Zn3MgSb3 (R-3) | r2SCAN | energy above hull 46 meV/atom | cohesive energy 2.09 eV/atom | states at Fermi level 0.29 per eV per atom | unenhanced Sommerfeld coefficient 4.76 mJ/(mol K²) | density 5.70 g/cm³ | formation energy with spin-orbit coupling -0.130 eV/atom
SnTa2Ti (Cmcm) | r2SCAN | energy above hull 62 meV/atom | cohesive energy 6.12 eV/atom | states at Fermi level 0.92 per eV per atom | unenhanced Sommerfeld coefficient 8.64 mJ/(mol K²) | density 11.42 g/cm³ | formation energy with spin-orbit coupling -0.156 eV/atom
CrPt5 (P-62m) | r2SCAN | energy above hull 91 meV/atom | cohesive energy 5.46 eV/atom | states at Fermi level 1.19 per eV per atom | unenhanced Sommerfeld coefficient 16.86 mJ/(mol K²) | density 18.81 g/cm³ | formation energy with spin-orbit coupling -0.140 eV/atom
NbTi (P2_1/m) | r2SCAN | energy above hull 39 meV/atom | cohesive energy 5.52 eV/atom | states at Fermi level 1.19 per eV per atom | unenhanced Sommerfeld coefficient 5.62 mJ/(mol K²) | density 6.63 g/cm³ [lab value: Ti0.5Nb0.5 (alloy, Im-3m): Sommerfeld coefficient = 10.66 mJ/(mol K²) (low-temperature specific heat)]
ZnY6Si2 (Immm) | r2SCAN | energy above hull 24 meV/atom | cohesive energy 4.48 eV/atom | states at Fermi level 0.54 per eV per atom | unenhanced Sommerfeld coefficient 11.43 mJ/(mol K²) | density 4.67 g/cm³
PtF5 (P2_1/c) | r²SCAN+rVV10 | energy above hull 5 meV/atom | cohesive energy 3.09 eV/atom | states at Fermi level 0.45 per eV per atom | unenhanced Sommerfeld coefficient 6.42 mJ/(mol K²) | density 6.41 g/cm³ | formation energy with spin-orbit coupling -1.371 eV/atom
MnRhCu14 (Amm2) | r2SCAN | energy above hull 40 meV/atom | cohesive energy 3.96 eV/atom | states at Fermi level 0.33 per eV per atom | unenhanced Sommerfeld coefficient 12.5 mJ/(mol K²) | density 9.18 g/cm³
MgSiB (R3m) | r2SCAN | energy above hull 103 meV/atom | cohesive energy 4.24 eV/atom | states at Fermi level 0.17 per eV per atom | unenhanced Sommerfeld coefficient 1.23 mJ/(mol K²) | density 2.50 g/cm³
Ba5Cu (Cm) | r2SCAN | energy above hull 53 meV/atom | cohesive energy 2.31 eV/atom | states at Fermi level 0.57 per eV per atom | unenhanced Sommerfeld coefficient 8.04 mJ/(mol K²) | density 3.68 g/cm³
Al8Sr (I4/mmm) | r2SCAN | energy above hull 202 meV/atom | cohesive energy 3.34 eV/atom | states at Fermi level 0.37 per eV per atom | unenhanced Sommerfeld coefficient 7.92 mJ/(mol K²) | density 2.92 g/cm³
Sn3V4Nb2C3 (C2/c) | r2SCAN | energy above hull 45 meV/atom | cohesive energy 5.75 eV/atom | states at Fermi level 0.52 per eV per atom | unenhanced Sommerfeld coefficient 14.8 mJ/(mol K²) | density 7.53 g/cm³ | formation energy with spin-orbit coupling -0.403 eV/atom
InAuCu2 (Pmmn) | r2SCAN | energy above hull 60 meV/atom | cohesive energy 3.48 eV/atom | states at Fermi level 0.29 per eV per atom | unenhanced Sommerfeld coefficient 2.68 mJ/(mol K²) | density 11.88 g/cm³ | formation energy with spin-orbit coupling -0.089 eV/atom